Computed values

compound	space group	method	plasma frequency [eV]	rms Fermi velocity [×10⁵ m/s]	resistivity times mean free path [×10⁻¹⁶ Ω m²]	lowest plasma frequency [eV]	highest plasma frequency [eV]	resistivity times mean free path along best axis [×10⁻¹⁶ Ω m²]
Zr3PN	Cmcm	r2SCAN	3.10	4.23	24.3	2.13	3.54	17.5
BaSrPdPt	Amm2	r2SCAN	1.00	3.53	201	0.59	1.48	92.5